Computed values

r²SCAN+rVV10 run on IrEr₇I₁₂ (#148) finished: ratio of bulk modulus to shear modulus = 1.50, longitudinal sound velocity = 2.54 km/s, transverse sound velocity = 1.51 km/s, mean sound speed = 1.67 km/s, TD = 151 K, theoretical minimum κL = 0.28 W/m·K
r²SCAN+rVV10 run on C₆H₁₅NO₈ (#4) finished: ratio of bulk modulus to shear modulus = 2.35, longitudinal sound velocity = 4.85 km/s, transverse sound velocity = 2.52 km/s, mean sound speed = 2.82 km/s, TD = 422 K, theoretical minimum κL = 1.4 W/m·K